HSE (33% exact exchange) defect and phase energies in mass action run on GaP, doped with 10^17.7 cm⁻³ Be, grown at 850 °C with anion share 0.45 and 10^−1 bar of hydrogen, annealed at 550 °C finished: supersaturation = -0.627 eV
HSE (33% exact exchange) defect and phase energies in mass action run on ZnTe, doped with 10^19.4 cm⁻³ Li, grown at 800 °C with anion share 1 finished: supersaturation = -0.109 eV
HSE06 defect energies in mass-action equilibrium run on CuAlO2 grown at 850 °C (anion share 1, Cu share 1) with Be at a doping level of 10^15 cm⁻³ finished: supersaturation = 0.0779 eV
VASP (PBEsol with hybrid band edges) run on Ge:Mg ([Mg] = 10^20.21 cm⁻³) grown at 450 °C finished: supersaturation = 0.905 eV
HSE (33% exact exchange) defect and phase energies in mass action run on sodium-doped ZnSe (10^17.7 cm⁻³) codoped with beryllium (10^16 cm⁻³) and grown at T = 1000 °C with anion share 0.9 finished: supersaturation = -0.0237 eV